Simulation summary

At the r2SCAN level, a (001)-oriented ZrGa2 surface (Cmmm) (terminated by Zr2Ga over 3 Ga) shows a WF of 4.2 eV.
According to r2SCAN, In5AsSb4 (Imm2) has a computed VBM–CBM gap of 0.0 eV.
According to r²SCAN+rVV10, Sr5As2P6 (C2/m) has a 1D u_rms(Sr) at 0 K of 0.044 angstrom, a 1D u_rms(As) at 0 K of 0.044 angstrom and a 1D u_rms(P) at 0 K of 0.050 angstrom.
At the r2SCAN level, Y4NiPd (C2/c) shows a distance between the nearest yttrium and nickel atoms of 2.72 angstrom and a distance between the nearest yttrium and palladium atoms of 2.91 angstrom.
At the SevenNet-0 (machine-learned potential) level, Rb2YScSeS3 (Pm) shows a bulk modulus K of 42 GPa.
According to HSE06, VHBrCl6 (P1) has a max. abs. magnetic moment per V atom (within atomic spheres) of 0.88 μB.
At the HSE06 + spin-orbit coupling level, hole transport in SrGaAlS4 (P4/nbm) shows a highest power factor normalised by the relaxation time at 300 K of 21 ×10¹⁰ W/(m K² s), a highest power factor normalised by the relaxation time at 600 K of 38 ×10¹⁰ W/(m K² s) and a highest power factor normalised by the relaxation time at 900 K of 51 ×10¹⁰ W/(m K² s).
At the r2SCAN level, Y4MgRh3O12 (P-1) shows an electronic density of states at the Fermi level N(EF) of 0.35 per eV per atom.
According to r2SCAN, LuCo4B4 (P42/nmc) has a zz component of the Lu electric-field-gradient tensor in its principal axis system of -10.2 ×10²¹ V/m², a lutetium electric field gradient (EFG) asymmetry parameter of 0.00, a size of the Lu NMR quadrupolar coupling CQ of 865 MHz, a maximum lutetium nuclear quadrupole resonance (NQR) frequency of 185 MHz, a zz component of the Co electric-field-gradient tensor in its principal axis system of -1.90 ×10²¹ V/m² and a cobalt electric field gradient (EFG) asymmetry parameter of 0.29.
According to r2SCAN, Ca6MgIn5 (Cmmm) has an imaginary part of the dielectric constant due to interband transitions at 3 eV of 7.5 and an imaginary part of the dielectric constant due to interband transitions at 5 eV of 3.4.
At the r²SCAN + spin-orbit coupling level, vacancy-ordered double perovskite Cs2PtCl6 (Fm-3m) shows a valence-band spin splitting of 0.00 meV, a spin-splitting parameter α of the valence band of 0.00 eV Å, a conduction band spin-splitting energy of 0.00 meV and a conduction band spin splitting parameter αc of 0.00 eV Å.
At the r2SCAN level, Ba2ZnIn (P4/mmm) shows a λ_dip (reflectance) of 740 nm and a reflectivity at the dip wavelength of 58 %.
At the r²SCAN+U level, a (100)-oriented K2NiZr2F12·6H2O surface (P21/c) (terminated by F over H) shows a sphere-integrated magnetisation of the outermost nickel atoms of 1.73 μB.
At the r²SCAN+rVV10 level, YZn(111) (Pm-3m)/Mg2NF(100) (I41/amd) shows a shortest interatomic distance across the interface of 2.09 angstrom and an interface dipole barrier of 1.72 eV.
At the r2SCAN level, amorphous Fe65Co18Nb17 (remark: a learned potential made the glass) shows a dens. of 8.11 g/cm³.
According to r2SCAN, V3B2 (P4/mbm) has a 1D u_rms(V) at 298 K of 0.047 angstrom and a 1D u_rms(B) at 298 K of 0.060 angstrom.
According to r2SCAN, amorphous Cu64Y23Ti13 (remark: a learned potential made the glass) has a dens. of 6.69 g/cm³.
At the r2SCAN level, Nb2Pt3S8 (Pbam) shows a formation energy from the elements of -0.9 eV/atom.
According to r²SCAN+rVV10, amorphous Ge44Sb20S36 (remark: a learned potential made the glass) has an isochoric specific heat capacity from harmonic phonons at 100 K of 0.229 kJ/(kg K), an isochoric specific heat capacity from harmonic phonons at 150 K of 0.285 kJ/(kg K), an isochoric specific heat capacity from harmonic phonons at 200 K of 0.314 kJ/(kg K), an isochoric specific heat capacity from harmonic phonons at 250 K of 0.331 kJ/(kg K), an isochoric specific heat capacity from harmonic phonons at 300 K of 0.341 kJ/(kg K) and an isochoric specific heat capacity from harmonic phonons at 400 K of 0.352 kJ/(kg K).
According to r2SCAN, Ta6GaSb (Pm-3) has a shear modulus of 54.1 GPa, a modulus of elasticity of 149 GPa, a Poisson ratio (ν) of 0.37, a mass per unit volume of 14.9 g/cm³, a bulk modulus of 195 GPa and a universal anisotropic index of 0.91.
At the r2SCAN level, CrZn5 (Cmmm) shows a shear modulus of 43.7 GPa, a modulus of elasticity of 113 GPa, a Poisson ratio (ν) of 0.30, a mass per unit volume of 7.40 g/cm³, a bulk modulus of 93.4 GPa and a universal anisotropic index of 0.40.
At the HSE06 level, LaSeBr (Pnma) (in the unit cell of LaSeCl) shows a computed minimum direct band gap of 1.793 eV.
At the r²SCAN+rVV10 level, TiSi(110) (Pnma)/Dy2O2Te(102) (I4/mmm) shows a shortest interatomic distance across the interface of 1.93 angstrom and an interface dipole barrier of 1.06 eV.
At the r²SCAN+U level, Ba2NiPuO6 (Fm-3m) shows an avg. Bader charge (Ba) of 1.60 e, an avg. Bader charge (Ni) of 1.37 e, an avg. Bader charge (Pu) of 2.56 e and an avg. Bader charge (O) of -1.19 e.
According to r²SCAN+U, MgCr2O6 (C2/m) has an avg. Bader charge (Mg) of 1.78 e, an avg. Bader charge (Cr) of 2.15 e and an avg. Bader charge (O) of -1.02 e.
According to r²SCAN+rVV10 with HSE06 band edges, the Th3N4(0001) (R-3m)/SrZnO2(001) (Pnma) heterojunction has a valence band offset Ev(Th3N4) − Ev(SrZnO2) of 1.56 eV and a conduction band offset Ec(Th3N4) − Ec(SrZnO2) of -0.06 eV.
According to r2SCAN, SrMg3Al8 (P3m1) has a C11 of 103 GPa, a C12 of 51.0 GPa, a C13 of 36.9 GPa, a C33 of 96.3 GPa, a C44 of 30.6 GPa and a C14 of 2.5 GPa.
At the r²SCAN + spin-orbit coupling level, hole transport in MgGa2SnO6 (R3) shows a Seebeck coefficient at 900 K and a carrier concentration of 1e+18 cm⁻³ of 879 uV/K, a Seebeck coefficient at 900 K and a carrier concentration of 1e+19 cm⁻³ of 680 uV/K, a Seebeck coefficient at 900 K and a carrier concentration of 1e+20 cm⁻³ of 482 uV/K and a Seebeck coefficient at 900 K and a carrier concentration of 1e+21 cm⁻³ of 286 uV/K.
According to HSE06 + spin-orbit coupling, n-type conduction in BiGaO2S (P4mm) has a peak τ-scaled power factor σS²/τ at 300 K under the constraint abs(S) ≥ 100 μV K⁻¹ of 2.4 ×10¹⁰ W/(m K² s), a peak τ-scaled power factor σS²/τ at 600 K under the constraint abs(S) ≥ 100 μV K⁻¹ of 7.1 ×10¹⁰ W/(m K² s) and a peak τ-scaled power factor σS²/τ at 900 K under the constraint abs(S) ≥ 100 μV K⁻¹ of 17 ×10¹⁰ W/(m K² s).
At the r2SCAN level, SrNi2Ge (P63/mmc) shows an orbital-resolved DOS at EF for Sr 4d (eV⁻¹ per Sr atom) of 0.30, an orbital-resolved DOS at EF for Ni 3d (eV⁻¹ per Ni atom) of 0.59, an orbital-resolved DOS at EF for Ge 4s (eV⁻¹ per Ge atom) of 0.022 and an orbital-resolved DOS at EF for Ge 4p (eV⁻¹ per Ge atom) of 0.40.
At the HSE03 level, a (100)-oriented Mg2Cd3Te5 surface (C2) (10.2-Å-thick slab) shows an E_vac − E_CBM of 3.9 eV.
According to HSE06, ZnP3 (Pmmn) has a computed VBM–CBM gap of 0.0 eV.